r²SCAN run on PtLa3Si6 (space group Cmcm, No. 63) finished: unit-cell volume = 837.2 Å³, number of atoms in the cell = 40, volume per atom = 20.93 Å³
optB88-vdW run on TiVCN (space group R3m, No. 160) finished: unit-cell volume (hexagonal axes, 12 atoms) = 112.6 Å³, volume per atom = 9.387 Å³
rev-vdW-DF2 run on Sb3AsS6 (space group P21/m) finished: unit-cell volume (Z = 2) = 488.8 Å³
PET-OMat-S (machine-learned potential) run on L12-ordered CuAu3 finished: unit-cell volume (Z = 1) = 65.91 Å³
GGA-PBEsol run on wurtzite BP (space group P63mc, No. 186) finished: unit-cell volume (4 atoms) = 46.20 Å³
r²SCAN run on Ca6O5F (space group C2/m, No. 12) finished: unit-cell volume = 332.5 Å³, number of atoms in the cell = 24
SevenNet-l3i5 (machine-learned potential) run on rhombohedral FeBiO3 (space group R3c, No. 161) finished: unit-cell volume (hexagonal axes, 30 atoms) = 388.1 Å³
GGA-PBEsol run on Zr2HfO6 (space group I4/mmm, No. 139) finished: unit-cell volume = 193.3 Å³, number of formula units Z = 2, volume per atom = 10.74 Å³
GGA-PBE run on ordered Ta0.5Nb0.5W (space group P2/m, No. 10) finished: unit-cell volume (4 atoms) = 68.19 Å³, volume per atom = 17.05 Å³
EAM (force field) run on ZrPd2Cu (space group Pmmn) finished: unit-cell volume = 128.7 Å³, number of atoms in the cell = 8
r2SCAN+rVV10 run on Sn2AgKI6 (space group R3, No. 146) finished: unit-cell volume (hexagonal axes, Z = 3) = 1199 Å³, volume per atom = 39.96 Å³
r2SCANh run on BeSiAs2 (space group Pna21, No. 33) finished: unit-cell volume (16 atoms) = 301.6 Å³
SOGGA run on ZnAgLaSb2 (space group P3m1, No. 156) finished: unit-cell volume = 128.3 Å³, number of formula units Z = 1, volume per atom = 25.65 Å³
r2SCAN+rVV10 run on anti-Ruddlesden–Popper Ba4As2O (space group I4/mmm, No. 139) finished: unit-cell volume (Z = 2) = 454.4 Å³, volume per atom = 32.46 Å³
optB88-vdW run on SnCrGe (space group I4mm, No. 107) finished: unit-cell volume = 101.7 Å³, number of formula units Z = 2
HSE run on TiNF (space group I41md, No. 109) finished: unit-cell volume (Z = 4) = 148.3 Å³, volume per atom = 12.36 Å³
rev-vdW-DF2 run on HfBiTe (space group R-3m) finished: unit-cell volume (hexagonal axes, 18 atoms) = 524.9 Å³
r²SCAN run on Cu2Ca3O5 (space group Immm, No. 71) finished: unit-cell volume = 243.6 Å³, number of atoms in the cell = 20
r2SCAN+rVV10 run on MoCoPd3P5 (space group P4/nmm) finished: unit-cell volume (20 atoms) = 290.4 Å³
HISS run on AlGa2InN2P2 (space group Pm, No. 6) finished: unit-cell volume = 128.5 Å³, number of formula units Z = 1
rev-vdW-DF2 run on Sb (space group Pm-3m, No. 221) finished: unit-cell volume (1 atom) = 29.85 Å³
r²SCAN run on Mg3HgS3Te (space group R3m, No. 160) finished: unit-cell volume (hexagonal axes, 24 atoms) = 617.6 Å³, volume per atom = 25.73 Å³
r²SCAN run on Mg2LaH7 (space group P41212, No. 92) finished: unit-cell volume = 382.8 Å³, number of atoms in the cell = 40
MACE-MPA-0 (machine-learned potential) run on Nb2NO (space group R-3m, No. 166) (remark: doubtful: it relaxed to a cell whose proportions differ from the given one's by over 8%) finished: unit-cell volume (hexagonal axes) = 136.0 Å³, number of atoms in the cell = 12
PET-MAD-S 1.6 (machine-learned potential) run on GaSc3N4 (space group C2/c, No. 15) finished: unit-cell volume = 348.6 Å³, number of formula units Z = 4
r2SCAN+SOC run on AlAg8 (space group I4/mmm, No. 139) finished: unit-cell volume (18 atoms) = 305.8 Å³
r2SCANh run on HgP2 (space group P63/mmc, No. 194) finished: unit-cell volume (Z = 2) = 142.0 Å³
GFN1-xTB (tight binding) run on Si2C3 (space group R3m, No. 160) (remark: doubtful: it relaxed to a cell whose proportions differ from the given one's by over 8%) finished: unit-cell volume (hexagonal axes) = 313.6 Å³, number of formula units Z = 6, volume per atom = 10.45 Å³
r²SCAN run on W5Si2 (space group P4/mbm, No. 127) finished: unit-cell volume = 828.8 Å³, number of atoms in the cell = 56
HSE run on W2V3 (space group I4/mmm, No. 139) finished: unit-cell volume = 140.7 Å³, number of atoms in the cell = 10, volume per atom = 14.07 Å³
MACE-MPA-0 (machine-learned potential) run on PbAg2S3 (space group Cmc21, No. 36) finished: unit-cell volume (24 atoms) = 622.6 Å³
HSE run on HgCu2SiTeS3 (space group Cm, No. 8) finished: unit-cell volume (Z = 2) = 345.0 Å³, volume per atom = 21.56 Å³